formula; symmetry; functional; result
CaMnAs2O7; P2_1/c; r²SCAN+U; "density of states effective mass for electrons 0.47 mₑ; effective density of states in the conduction band at 300 K 8.2e+18 cm^-3; energy separation to the next conduction band of the same spin 0.78 eV; m_h* (DOS) 23 mₑ; effective density of states in the valence band at 300 K 2.8e+21 cm^-3; valence-band separation E_v1 − E_v2 within the VBM spin channel 0.00 eV"
BaSr2CrF8; P-1; r²SCAN+U; "density of states effective mass for electrons 13 mₑ; effective density of states in the conduction band at 300 K 1.2e+21 cm^-3; energy separation to the next conduction band of the same spin 0.50 eV; exchange splitting between the conduction band minima of the two spin channels 0.35 eV; hole eff. mass 26 mₑ; m_h* (DOS) 12 mₑ"
C12H7LaN2O7; Cc; r²SCAN+rVV10; "density of states effective mass for electrons 4.4 mₑ; effective density of states in the conduction band at 300 K 2.3e+20 cm^-3; spacing of the two lowest CBs 0.36 eV; hole eff. mass 11 mₑ; m_h* (DOS) 11 mₑ; effective density of states in the valence band at 300 K 9.7e+20 cm^-3"
Pb6CdTeO10; C2221; r2SCAN; "density of states effective mass for electrons 0.40 mₑ; effective density of states in the conduction band at 300 K 6.5e+18 cm^-3; spacing of the two lowest CBs 0.46 eV; hole eff. mass 4.1 mₑ; m_h* (DOS) 4.6 mₑ; effective density of states in the valence band at 300 K 2.5e+20 cm^-3"
Rb3SrMg2F9; P-3m1; r2SCAN; "density of states effective mass for electrons 0.49 mₑ; effective density of states in the conduction band at 300 K 8.6e+18 cm^-3; spacing of the two lowest CBs 1.92 eV; hole eff. mass 6.6 mₑ; m_h* (DOS) 18 mₑ; effective density of states in the valence band at 300 K 1.8e+21 cm^-3"
ordered Mg0.5Hg0.5S; Pna2_1; r2SCAN; "density of states effective mass for electrons 0.23 mₑ; effective density of states in the conduction band at 300 K 2.7e+18 cm^-3; spacing of the two lowest CBs 1.05 eV; hole eff. mass 1.7 mₑ; m_h* (DOS) 2.3 mₑ; effective density of states in the valence band at 300 K 8.9e+19 cm^-3"
CuMg5O6; C2/m; r2SCAN; "density of states effective mass for electrons 16 mₑ; effective density of states in the conduction band at 300 K 1.6e+21 cm^-3; energy separation to the next conduction band of the same spin 2.76 eV; hole eff. mass 24 mₑ; m_h* (DOS) 24 mₑ; effective density of states in the valence band at 300 K 3e+21 cm^-3"
YAgTe2; P-421m; r²SCAN+rVV10; "density of states effective mass for electrons 0.73 mₑ; effective density of states in the conduction band at 300 K 1.6e+19 cm^-3; spacing of the two lowest CBs 0.05 eV; hole eff. mass 0.44 mₑ; m_h* (DOS) 0.43 mₑ; effective density of states in the valence band at 300 K 7.2e+18 cm^-3"
Nd2MoO6; I41/acd; r2SCAN; "density of states effective mass for electrons 5.2 mₑ; effective density of states in the conduction band at 300 K 3e+20 cm^-3; spacing of the two lowest CBs 0.00 eV; hole eff. mass 2.4 mₑ; m_h* (DOS) 9.6 mₑ; effective density of states in the valence band at 300 K 7.5e+20 cm^-3"
C22H19NOSe; P1; r²SCAN+rVV10; "density of states effective mass for electrons 7.4 mₑ; effective density of states in the conduction band at 300 K 5e+20 cm^-3; spacing of the two lowest CBs 0.59 eV; hole eff. mass 14 mₑ; m_h* (DOS) 9.7 mₑ; effective density of states in the valence band at 300 K 7.6e+20 cm^-3"
NaSmCl4; P-1; r²SCAN+rVV10; "density of states effective mass for electrons 2.8 mₑ; effective density of states in the conduction band at 300 K 1.2e+20 cm^-3; spacing of the two lowest CBs 0.48 eV; hole eff. mass 4.7 mₑ; m_h* (DOS) 6.4 mₑ; effective density of states in the valence band at 300 K 4.1e+20 cm^-3"
Tl2VBr4; Pbam; r²SCAN+U+rVV10; "density of states effective mass for electrons 0.41 mₑ; effective density of states in the conduction band at 300 K 6.6e+18 cm^-3; energy separation to the next conduction band of the same spin 0.20 eV; exchange splitting between the conduction band minima of the two spin channels 0.08 eV; hole eff. mass 2.4 mₑ; m_h* (DOS) 1.7 mₑ"
C6H8CdN10O2; Fdd2; r²SCAN+rVV10; "density of states effective mass for electrons 9.1 mₑ; effective density of states in the conduction band at 300 K 6.9e+20 cm^-3; spacing of the two lowest CBs 0.00 eV; hole eff. mass 21 mₑ; m_h* (DOS) 15 mₑ; effective density of states in the valence band at 300 K 1.5e+21 cm^-3"
Cm3NbO7; Cmcm; r2SCAN; "density of states effective mass for electrons 5.5 mₑ; effective density of states in the conduction band at 300 K 3.2e+20 cm^-3; energy separation to the next conduction band of the same spin 0.00 eV; hole eff. mass 23 mₑ; m_h* (DOS) 25 mₑ; effective density of states in the valence band at 300 K 3.1e+21 cm^-3"
Na2PbUTe4; P2/m; r²SCAN+rVV10; "density of states effective mass for electrons 6.0 mₑ; effective density of states in the conduction band at 300 K 3.7e+20 cm^-3; energy separation to the next conduction band of the same spin 0.20 eV; hole eff. mass 1.3 mₑ; m_h* (DOS) 3.4 mₑ; effective density of states in the valence band at 300 K 1.6e+20 cm^-3"
NiNb3(PO4)6; P1; r²SCAN+U; "density of states effective mass for electrons 2.3 mₑ; effective density of states in the conduction band at 300 K 8.9e+19 cm^-3; energy separation to the next conduction band of the same spin 2.56 eV; exchange splitting between the conduction band minima of the two spin channels 2.34 eV; hole eff. mass 6.3 mₑ; m_h* (DOS) 6.1 mₑ"
TlCuNpTe3; Cmcm; r²SCAN+rVV10; "density of states effective mass for electrons 5.3 mₑ; effective density of states in the conduction band at 300 K 3.1e+20 cm^-3; energy separation to the next conduction band of the same spin 0.00 eV; hole eff. mass 1.3 mₑ; m_h* (DOS) 1.4 mₑ; effective density of states in the valence band at 300 K 4.3e+19 cm^-3"
Li4TbHo3Te8; R-3m; r²SCAN+rVV10; "density of states effective mass for electrons 1.0 mₑ; effective density of states in the conduction band at 300 K 2.6e+19 cm^-3; spacing of the two lowest CBs 0.00 eV; hole eff. mass 0.57 mₑ; m_h* (DOS) 1.7 mₑ; effective density of states in the valence band at 300 K 5.7e+19 cm^-3"
MgAlCrS4; Imma; r2SCAN; "density of states effective mass for electrons 1.4 mₑ; effective density of states in the conduction band at 300 K 4.3e+19 cm^-3; energy separation to the next conduction band of the same spin 0.00 eV; hole eff. mass 2.9 mₑ; m_h* (DOS) 3.3 mₑ; effective density of states in the valence band at 300 K 1.5e+20 cm^-3"
CuAl2O4; I41/amd; r2SCAN; "density of states effective mass for electrons 2.1 mₑ; effective density of states in the conduction band at 300 K 7.4e+19 cm^-3; energy separation to the next conduction band of the same spin 0.08 eV; hole eff. mass 1.7 mₑ; m_h* (DOS) 4.7 mₑ; effective density of states in the valence band at 300 K 2.6e+20 cm^-3"
CuHgPu2O8; Pm; r2SCAN; "density of states effective mass for electrons 10 mₑ; effective density of states in the conduction band at 300 K 8.3e+20 cm^-3; energy separation to the next conduction band of the same spin 0.15 eV; hole eff. mass 7.7 mₑ; m_h* (DOS) 12 mₑ; effective density of states in the valence band at 300 K 1.1e+21 cm^-3"
Rb2FeTe3O12; R-3m; r2SCAN; "density of states effective mass for electrons 1.6 mₑ; effective density of states in the conduction band at 300 K 4.9e+19 cm^-3; energy separation to the next conduction band of the same spin 0.80 eV; hole eff. mass 4.5 mₑ; m_h* (DOS) 7.6 mₑ; effective density of states in the valence band at 300 K 5.3e+20 cm^-3"
lithium metaarsenate; C2/c; r2SCAN; "density of states effective mass for electrons 0.56 mₑ; effective density of states in the conduction band at 300 K 1.1e+19 cm^-3; spacing of the two lowest CBs 1.02 eV; hole eff. mass 7.0 mₑ; m_h* (DOS) 8.9 mₑ; effective density of states in the valence band at 300 K 6.7e+20 cm^-3"
La3NpP2N8; P-3m1; r2SCAN; "density of states effective mass for electrons 7.4 mₑ; effective density of states in the conduction band at 300 K 5.1e+20 cm^-3; energy separation to the next conduction band of the same spin 0.11 eV; hole eff. mass 0.73 mₑ; m_h* (DOS) 1.2 mₑ; effective density of states in the valence band at 300 K 3.5e+19 cm^-3"